DFT results

[HSE06] BiNi2SnO6 in R3: computed band gap = 0.77 eV
[r2SCAN] tetragonal La2MgCu3Zn4 in P-4m2: reflectance (450 nm) = 58 %, reflectance (550 nm) = 61 %, reflectance (633 nm) = 61 %, reflectance (650 nm) = 62 %